DFT results

| compound | symmetry | method | result |
|---|---|---|---|
| GeAs2Te4 | R3m, rhombohedral | vdW-DF3-opt2 | volume of the conventional unit cell (hexagonal axes) 585.5 Å³; number of formula units Z 3; volume per atom 27.88 Å³ |
| AgCu2InBi2 | P-4m2, tetragonal | PET-OMat-S (machine-learned potential) | volume of the conventional unit cell (6 atoms) 137.6 Å³; volume per atom 22.93 Å³ |